Computed values

| Crystal | Symmetry | System | Method | Remark | Result |
|---|---|---|---|---|---|
| Ba₂InAlO₅ | Imma | - | DFT-r2SCAN | - | elastic stiffness C44 53.4 GPa; elastic stiffness C55 63.6 GPa; elastic stiffness C66 59.4 GPa |
| CrFeCoSi | F-43m | - | PET-OMat-S (machine-learned potential) | - | E_form -0.24 eV/atom |
| MnNiCu₁₄ | Amm2 | - | DFT-r2SCAN | - | magnetization M 0.00 μB/atom |
| Mg₂OS | Pmmn | - | Boltzmann equation in r2SCAN | - | r2SCAN coherence fraction κ_C/(κ_P + κ_C) at 300 K 4.52 %; max-to-min anisotropy ratio of the phonon thermal conductivity at 300 K from r²SCAN BTE calculations 1.92; minimum over directions of the lattice thermal conductivity κ_l at 300 K from r2SCAN Boltzmann transport 6.26 W/(m K); mean phonon Γ/ω (r2SCAN, 300 K) 1.7 %; κ_l,avg (300 K, phonon BTE, r2SCAN) 8.78 W/(m K) |
| Sc₂AgSn | P4/mmm | - | DFT-r2SCAN | - | Sn 5p orbital occupancy per atom 3.4; occupied Sn 5p band center relative to the Fermi level -2.71 eV |
| a-O₀.₅₇₁₄In₀.₁₄₂₉Ga₀.₁₄₂₉Zn₀.₁₄₂₉ | - | B substitutional on Ga, site-to-site average | DFT-r2SCAN | the same calculation in HSE06 failed its lab check; a learned potential made the glass | E(+1/0) - E_VBM -0.13 eV |
| Fr₂RhO₃ | Cmcm | - | r2SCAN+rVV10 shifted to the HSE06 gap | - | n_∞ 1.88; high-frequency dielectric constant ε_∞ 3.52; n at 589 nm 2.24; optical birefringence (λ → ∞) 0.296; refractive-index anisotropy at 589 nm 1.231; optical absorption edge at 1 μm⁻¹ (direct transitions only) 2.07 eV |
| LaRuGeN | P4/nmm | - | DFT-r2SCAN | - | Ge 4s orbital occupancy per atom 1.2; occupied Ge 4s band center relative to the Fermi level -9.09 eV; Ge 4p orbital occupancy per atom 2.4; occupied Ge 4p band center relative to the Fermi level -3.78 eV; N 2p orbital occupancy per atom 4.0; occupied N 2p band center relative to the Fermi level -3.41 eV |
| Zr₃Pd₄As₄ | Pm | p-type transport | r2SCAN + spin-orbit coupling | The undoped crystal's own electrons and holes change the coefficient by 10 μV/K or more up to 10²⁰ per cm³ at 300 K, up to 10²¹ at 600 K and up to 10²¹ at 900 K, and the second set's often at heavier doping and lower temperature too. Those values, of which some even have their sign reversed, hang on the overlap, and on giving electrons and holes the same relaxation time. r2SCAN can close a real gap. HSE06 gives these bands no gap | maximum power factor per unit relaxation time (PF/τ) at 300 K 2.2 ×10¹⁰ W/(m K² s); maximum power factor per unit relaxation time (PF/τ) at 600 K 3.7 ×10¹⁰ W/(m K² s); maximum power factor per unit relaxation time (PF/τ) at 900 K 4.2 ×10¹⁰ W/(m K² s) |
| YZr₂Al | P4/mmm | - | DFT-r2SCAN | - | c-axis resistivity–mean free path product 18.58 10⁻¹⁶ Ω m² |
| K₂PtAs₂Se₆ | P-3 | - | r2SCAN+rVV10 | - | m_h (∥ ab) 1.8 mₑ; hole effective mass along the c axis 1.6 mₑ |
| Ca₄Pt₃Cu | Pmm2 | - | DFT-r2SCAN | - | average imaginary part of the interband relative permittivity (800–2500 nm) 18 |
| CaSbF5 | P21/c | - | DFT-r2SCAN | - | rms displacement of F along the a axis at 298 K 0.150 Å; rms displacement of F along the b axis at 298 K 0.144 Å; 298 K rms displacement ⟨u_c²⟩^(1/2) of fluorine atoms 0.130 Å |
| Al₂O₃ (aluminum(III) oxide) | Pna2₁ | Li interstitial defect | r2SCAN with HSE06 band edges | - | E(+1/0) - E_VBM 6.96 eV; E_CBM - E(+1/0) 0.04 eV |
| L12 MnZn3 | Pm-3m | - | DFT-HSE06 | not the ground state | magnetization M 0.93 μB/atom |
| La₂BC₂ | C2/m | - | DFT-r2SCAN | - | bare plasma frequency ω_pl 4.03 eV; Fermi velocity v_F (rms) 6.14 ×10⁵ m/s; resistivity–mean free path product (ρλ) 19.2 ×10⁻¹⁶ Ω m²; ω_p,min 3.59 eV; maximum Drude plasma frequency 4.73 eV; product of bulk resistivity and mean free path (ρ_0λ) along the optimal axis 13.9 ×10⁻¹⁶ Ω m² |
| B₂O₃ (diboron trioxide) | Pbcn | - | r2SCAN0 | - | magnetization M 0.00 μB/atom |
| YCuS₂ | P2/m | - | DFT-r2SCAN | - | B/G 1.96; longitudinal acoustic velocity 5.21 km/s; shear sound velocity 2.87 km/s; average elastic wave velocity v_m 3.20 km/s; T_D 349 K; theoretical minimum κ_L 0.82 W/(m K) |
| Nb₄Ir₅Al | P4/mmm | - | DFT-r2SCAN | - | closest Ir–Al contact distance 2.58 Å; closest Nb–Ir contact distance 2.79 Å |
| interfacial Na_i in Si₀.₇₅Ge₀.₂₅/Si(001) | - | 1.69 x 10^14 cm^-2 | DFT-HSE06 | the alloy is an ordered stand-in | E_seg (from bulk Si) -0.16 eV; interfacial segregation energy relative to bulk Si₀.₇₅Ge₀.₂₅ 0.02 eV; site energy inside Si₀.₇₅Ge₀.₂₅ with respect to that inside Si -0.17 eV |
| PdCo₂PtIn₂ | P3m1 | - | DFT-r2SCAN | - | E_form -0.10 eV/atom |
| Cs₂AuBi | Cmcm | - | DFT (LDA) | - | m_e* 0.20 mₑ |
| CsCl-type LuCd | Pm-3m | (100) surface plane, terminated by Cd over Lu | DFT-r2SCAN | - | work function φ 4.00 eV |
| Ti₂AuSn | I4/mmm | - | DFT-r2SCAN | - | ⟨q_Bader⟩(Ti) 1.13 e; ⟨q_Bader⟩(Au) -1.70 e; ⟨q_Bader⟩(Sn) -0.55 e |